{"compound": "LuAlO3", "space_group": "R3c", "method": "PBEsol", "unit cell volume (hexagonal axes, Z = 6) [Å³]": 298.5, "volume per atom [Å³]": 9.949}
{"compound": "Cu3Sb", "space_group": "#129", "method": "r²SCAN", "unit cell volume [Å³]": 133.3, "number of formula units Z": 2, "volume per atom [Å³]": 16.66}
{"compound": "clinocervantite (SbO2)", "method": "PET-OMat-S (machine-learned potential)", "unit cell volume [Å³]": 322.8, "number of atoms in the cell": 24, "volume per atom [Å³]": 13.45}
{"compound": "Zr5Sn3Si", "space_group": "#193", "method": "r²SCAN", "unit cell volume [Å³]": 383.0, "number of atoms in the cell": 18}
{"compound": "Ba2CaPbO", "space_group": "P4/mmm", "method": "PBEsol", "unit cell volume [Å³]": 146.2, "number of formula units Z": 1}
{"compound": "ordered Si0.5Ge0.5", "space_group": "#8", "method": "PBEsol", "unit cell volume (16 atoms) [Å³]": 343.1}
{"compound": "Sr3Ni4In4", "space_group": "#217", "method": "PBEsol", "unit cell volume [Å³]": 483.6, "number of atoms in the cell": 22}
{"compound": "NbPo2", "space_group": "#12", "method": "r2SCAN+rVV10", "unit cell volume (Z = 6) [Å³]": 522.0}
{"compound": "VNO5", "space_group": "#129", "method": "rVV10", "unit cell volume (14 atoms) [Å³]": 146.1}
{"compound": "ReAg63Al8", "space_group": "#139", "method": "r²SCAN", "unit cell volume (Z = 2) [Å³]": 2445, "volume per atom [Å³]": 16.98}
{"compound": "MgCdZnO3", "space_group": "Pna21", "method": "r²SCAN", "unit cell volume (Z = 4) [Å³]": 314.9, "volume per atom [Å³]": 13.12}
{"compound": "Hf2GeN", "space_group": "#194", "method": "rev-vdW-DF2", "unit cell volume [Å³]": 121.9, "number of formula units Z": 2}
{"compound": "Ni3GaTe2", "space_group": "#194", "method": "r2SCAN+rVV10", "unit cell volume (Z = 2) [Å³]": 217.1}
{"compound": "CoCu2Al3", "space_group": "#12", "method": "r²SCAN", "unit cell volume (Z = 4) [Å³]": 295.0}
{"compound": "CaLiBi", "space_group": "#129", "method": "PET-OMat-S (machine-learned potential)", "unit cell volume [Å³]": 161.3, "number of formula units Z": 2, "volume per atom [Å³]": 26.88}
{"compound": "Ti6ZnSn", "space_group": "#200", "method": "r²SCAN", "unit cell volume [Å³]": 136.5, "number of atoms in the cell": 8}
{"compound": "Ba3Bi2TeO9", "space_group": "#165", "method": "AM05", "unit cell volume (Z = 2) [Å³]": 492.3}
{"compound": "Y5P", "space_group": "C2/m", "method": "HSE06", "unit cell volume [Å³]": 375.7, "number of formula units Z": 2}
{"compound": "Mg4Pt2GaSi", "space_group": "P-6m2", "method": "PBEsol", "unit cell volume [Å³]": 137.2, "number of formula units Z": 1}
{"compound": "NaBaTaSe4", "space_group": "P21/m", "method": "r2SCAN+rVV10", "unit cell volume (Z = 2) [Å³]": 420.1}
{"compound": "TiPdSi2", "space_group": "P21/m", "method": "PET-OMat-S (machine-learned potential)", "unit cell volume (Z = 2) [Å³]": 121.2}
{"compound": "Ba3Sr5Si16", "space_group": "Pm", "method": "PET-OMAD-S (machine-learned potential)", "unit cell volume [Å³]": 621.7, "number of atoms in the cell": 24, "volume per atom [Å³]": 25.90}
{"compound": "Ti3Au2Ga3", "space_group": "Immm", "method": "r²SCAN", "unit cell volume [Å³]": 258.9, "number of atoms in the cell": 16, "volume per atom [Å³]": 16.18}
{"compound": "AgSnON", "space_group": "Pmc21", "method": "HSE06", "unit cell volume (Z = 2) [Å³]": 148.6}